First-principles data

We ran r²SCAN with spin–orbit coupling on SrSc<sub>2</sub>S<sub>4</sub> in Pnma, No. 62 and found that its undoped Seebeck coefficient (a, 900 K) is 458 μV/K, its undoped Seebeck coefficient (b, 900 K) is -633 μV/K and its undoped Seebeck coefficient (c, 900 K) is -190 μV/K.
We ran r²SCAN with spin–orbit coupling on chalcopyrite silver indium telluride (remark: The undoped crystal's own electrons and holes change the coefficient by 10 μV/K or more up to 10¹⁸ per cm³ at 600 K and up to 10¹⁹ at 900 K, and the second set's often at heavier doping and lower temperature too. Those values, of which some even have their sign reversed, hang on the gap, and on giving electrons and holes the same relaxation time. r2SCAN usually makes a gap too narrow. HSE06 gives these bands a gap of 0.79 eV) and found that its undoped Seebeck coefficient (300 K) is -518 μV/K, its undoped Seebeck coefficient (600 K) is -258 μV/K and its undoped Seebeck coefficient (900 K) is -169 μV/K.
We ran HSE06 with spin–orbit coupling on LiBaSb in P63/mmc and found that its undoped Seebeck coefficient (900 K) is -16 μV/K.
We ran r²SCAN with spin–orbit coupling on Nb<sub>2</sub>Be<sub>17</sub> in R-3m, No. 166 (remark: The undoped crystal's own electrons and holes change the coefficient by 10 μV/K or more up to 10²¹ per cm³ at 300 K, up to 10²¹ at 600 K and up to 10²¹ at 900 K, and the second set's often at heavier doping and lower temperature too. Those values hang on the overlap, and on giving electrons and holes the same relaxation time) and found that its undoped Seebeck coefficient (a, 300 K) is 5 μV/K, its undoped Seebeck coefficient (a, 600 K) is 10 μV/K, its undoped Seebeck coefficient (a, 900 K) is 14 μV/K, its undoped Seebeck coefficient (c, 300 K) is 3 μV/K, its undoped Seebeck coefficient (c, 600 K) is 5 μV/K and its undoped Seebeck coefficient (c, 900 K) is 6 μV/K.